Simulation summary

formula & symmetry & theory & remark & elongation of the equilibrium crystal shape & equilibrium crystal shape (ECS) flatness & dominant facet family's share of the equilibrium crystal shape (ECS) area [%] & surface energy weighted by Wulff facet area fractions [J/m2] & formation energy of a 5-nanometer particle [eV/atom] & particle sphericity from the Wulff construction \\
\hline
Ti8Nb2CrSb5 & #97 & r2SCAN meta-GGA & - & 1.02 & 1 & 24 & 1.49 & -0.239 & 0.97 \\
Dy2UC3 & #12 & r2SCAN meta-GGA & - & 1 & 1.01 & 67 & 1.12 & -0.304 & 0.81 \\
Hf8HgZn2C6Bi & #25 & r2SCAN meta-GGA & with most of the surface rearranged & 1.06 & 5.85 & 76 & 0.67 & -0.655 & 0.56 \\
hexagonal WSi2 & P6222 & r2SCAN meta-GGA & - & 1 & 1.05 & 33 & 2.043 & -0.029 & 0.97 \\
PbBiO(PO4) & P-1 & r2SCAN meta-GGA & - & 1.127 & 1.66 & 28 & 0.39 & -1.875 & 0.85 \\
KPt2S3 & #166 & r2SCAN+rVV10 & - & 1 & 3.26 & 56 & 0.57 & -0.652 & 0.75 \\
Sc3MoN4 & #13 & r2SCAN meta-GGA & - & 1.001 & 1.05 & 66 & 1.44 & -1.632 & 0.81 \\
Mn5GeB2 & #140 & r2SCAN meta-GGA & - & 1 & 1.159 & 34 & 1.91 & -0.100 & 0.97 \\